DFT results

r2SCAN meta-GGA predicts that Y2Ni6B (R-3m) has a volume-normalized absorption cross section of a small nanosphere in water (400–700 nm) of 14 μm²/μm³ and a volume-normalized absorption cross section of a small nanosphere in water (700–1350 nm) of 4.4 μm²/μm³. r2SCAN meta-GGA predicts that NbV (Pm-3m) has a volume-normalized absorption cross section of a small nanosphere in water (400–700 nm) of 11 μm²/μm³ and a volume-normalized absorption cross section of a small nanosphere in water (700–1350 nm) of 4.9 μm²/μm³. r2SCAN meta-GGA gives GaZn2Ir2NiZr3 (Amm2) a volume-normalized absorption cross section of a small nanosphere in water (400–700 nm) of 13 μm²/μm³ and a volume-normalized absorption cross section of a small nanosphere in water (700–1350 nm) of 5.5 μm²/μm³. r2SCAN+rVV10 predicts that Sn2BiLiSe4 (P2/m) has a volume-normalized absorption cross section of a small nanosphere in water (400–700 nm) of 12 μm²/μm³ and a volume-normalized absorption cross section of a small nanosphere in water (700–1350 nm) of 2.4 μm²/μm³. r2SCAN meta-GGA gives Ca3Ag2Ge (P-3m1) a volume-normalized absorption cross section of a small nanosphere in water (400–700 nm) of 28 μm²/μm³ and a volume-normalized absorption cross section of a small nanosphere in water (700–1350 nm) of 5.5 μm²/μm³. r2SCAN meta-GGA gives eta-Ni3Ti a volume-normalized absorption cross section of a small nanosphere in water (400–700 nm) of 7.0 μm²/μm³ and a volume-normalized absorption cross section of a small nanosphere in water (700–1350 nm) of 2.0 μm²/μm³. r2SCAN meta-GGA predicts that UNiC2 (P4/nmm) has a volume-normalized absorption cross section of a small nanosphere in water (400–700 nm) of 14 μm²/μm³ and a volume-normalized absorption cross section of a small nanosphere in water (700–1350 nm) of 4.1 μm²/μm³. r2SCAN meta-GGA predicts that AuYbSb (P6_3mc) has a volume-normalized absorption cross section of a small nanosphere in water (400–700 nm) of 8.1 μm²/μm³ and a volume-normalized absorption cross section of a small nanosphere in water (700–1350 nm) of 4.3 μm²/μm³.